compound	space group	functional	net moment [μB/formula unit]
rhombohedral RbBiHf2O6	R3	DFT-r2SCAN	0.00